Calculations on C on Al's site next to a vacancy of Al in alpha-Al2O3 (space group R-3c) with PBE0 (remark: C_Al–v_Al(-4) may not be converged; C_Al–v_Al(-5) may not be converged) yield a (−4/−5) transition level above the valence band of 7.33 eV.
With HSE06, we obtain for interstitial Hg in HgZnS2 (space group Cm) (remark: further charges may be stable) a (+2/+1) double donor level above the valence band of 1.49 eV, a (+2/+1) double donor level below the conduction band of 0.04 eV, a (+1/0) donor level above the valence band of 1.52 eV and a (+1/0) donor level below the conduction band of 0.00 eV.
With HSE06, we obtain for interstitial O in Zn2BeO3 (space group Imm2) a (+1/0) donor level above the valence band of 0.32 eV, a (+1/0) donor level below the conduction band of 3.25 eV, a (0/−1) acceptor level above the valence band of 2.79 eV and a (0/−1) acceptor level below the conduction band of 0.78 eV.
With r²SCAN with HSE06 band edges, we obtain for a sulfur atom occupying a fluorine lattice site (S_F) in ordered Ba0.25Sr0.75F2 (space group Pm-3m) (remark: further charges may be stable) a (+3/+2) triple donor level above the valence band of 2.22 eV, a (+3/+2) triple donor level below the conduction band of 6.40 eV, a (+2/+1) double donor level above the valence band of 2.75 eV, a (+2/+1) double donor level below the conduction band of 5.87 eV, a (+1/0) donor level above the valence band of 3.22 eV and a (+1/0) donor level below the conduction band of 5.40 eV.